Calculated properties

Q: What does r2SCAN give for BiAuBa2 (#225)?
A: The unit cell volume (Z = 4) is 582.7 Å³ and the volume per atom is 36.42 Å³.